First-principles data

Task: estimate the B3LYP result for La$_{16}$Bi$_{15}$AlO$_{48}$ [R3].
Answer: volume of the unit cell (hexagonal axes, Z = 3) 4829 Å³

Q: What does r2SCAN+rVV10 give for K3PuSb2Se6 [C2/m]?
A: The volume of the conventional unit cell is 703.0 Å³, the number of atoms in the cell is 24 and the volume per atom is 29.29 Å³.

Q: What does DFT-r2SCAN give for Al$_{4}$P$_{3}$Sb [Amm2]?
A: The volume of the conventional unit cell is 360.6 Å³ and the number of formula units Z is 2.

Task: estimate the DFT-r2SCAN result for V$_{2}$Co [I4/mcm].
Answer: volume of the unit cell (Z = 4) 149.0 Å³

Q: What does r2SCAN+rVV10 give for KCuCm2Se4 [Cmcm]?
A: The unit cell volume is 840.6 Å³ and the number of atoms in the cell is 32.

Q: What does rVV10 give for AuAsSe [Cm]?
A: The cell volume V is 274.8 Å³ and the number of atoms in the cell is 12.

Task: estimate the PET-OMat-S (machine-learned potential) result for Sr4Ag [Fdd2].
Answer: unit cell volume (Z = 8) 1966 Å³

Task: estimate the SevenNet-l3i5 (machine-learned potential) result for BaPtSi$_{3}$ [I4mm].
Answer: conventional cell volume 200.5 Å³, number of atoms in the cell 10 and volume per atom 20.05 Å³

Q: What does PET-OMat-S (machine-learned potential) give for AlBNP [Cm]?
A: The unit cell volume is 191.6 Å³ and the number of atoms in the cell is 16.

Task: estimate the DFT-r2SCAN result for C1b MnNiSb.
Answer: cell volume V (12 atoms) 204.4 Å³

Q: What does DFT-HSE06 give for potassium bismuthate [P6$_{3}$22]?
A: The unit cell volume (20 atoms) is 343.2 Å³.

Task: estimate the rSCAN result for ScInN2 [P-4m2].
Answer: conventional cell volume (4 atoms) 60.01 Å³ and volume per atom 15.00 Å³

Task: estimate the vdW-DF-cx result for KTl$_{2}$NbSe$_{4}$ [I$\bar{4}$2m].
Answer: unit-cell volume (Z = 2) 492.3 Å³

Q: What does r2SCAN+rVV10 give for Cs$_{2}$KPBr$_{6}$ [P2$_{1}$/c]?
A: The conventional cell volume (Z = 2) is 710.0 Å³ and the volume per atom is 35.50 Å³.

Task: estimate the SevenNet-0+D3(BJ) (machine-learned potential) result for NaPF$_{4}$ [Cmcm].
Answer: unit cell volume 367.3 Å³ and number of formula units Z 4

Q: What does r2SCAN+rVV10 give for LaCoNiB$_{2}$ [I$\bar{4}$m2]?
A: The volume of the unit cell is 130.7 Å³ and the number of formula units Z is 2.

Task: estimate the DFT (LDA) result for TiRu$_{2}$Ni [P4/mmm].
Answer: unit cell volume 50.40 Å³ and number of atoms in the cell 4

Task: estimate the SG4 result for Ir2Ga2Ge [P-3m1] (remark: doubtful: it relaxed to a cell whose proportions differ from the given one's by over 8%).
Answer: unit cell volume 78.58 Å³ and number of atoms in the cell 5

Q: What does r2SCAN+rVV10 give for NiBi$_{2}$ [Fm$\bar{3}$m]?
A: The cell volume V (Z = 4) is 285.2 Å³ and the volume per atom is 23.77 Å³.

Task: estimate the vdW-DF-cx result for aluminum monotelluride [Fm$\bar{3}$m].
Answer: cell volume V (Z = 4) 202.4 Å³ and volume per atom 25.30 Å³

Task: estimate the r2SCANh result for Cu$_{2}$HgIn$_{2}$S$_{5}$ [Cm].
Answer: volume of the unit cell (Z = 2) 441.4 Å³

Task: estimate the DFT-r2SCAN result for TaAsS [P2$_{1}$/c].
Answer: volume of the unit cell 225.3 Å³, number of formula units Z 4 and volume per atom 18.77 Å³

Task: estimate the DFT-HSE06 result for CdY$_{2}$Ag [P4/mmm].
Answer: unit cell volume 101.2 Å³ and number of formula units Z 1

Task: estimate the DFT-r2SCAN result for Ti$_{7}$Mo [P4/mmm].
Answer: volume of the conventional unit cell 135.0 Å³ and number of atoms in the cell 8